crystal	symmetry	case	functional	remark	result
monoclinic SrLaFeRuO6	Pc	-	r2SCAN+U	Some of its fitted couplings may be false, so none of these values can be relied on	TN 154 K; mean-field transition temperature TMF 215 K; asymptotic Curie temperature -11 K; spin wave (SW) bandwidth WSW 68 meV; maximum spin-wave velocity 8.7 km/s; slowest spin-wave velocity vsw 6.7 km/s
rock-salt tin monophosphide	Fm-3m	(110)-oriented surface, outermost layer SnP, subsurface SnP	DFT-r2SCAN	-	surface energy per unit area 0.61 J/m²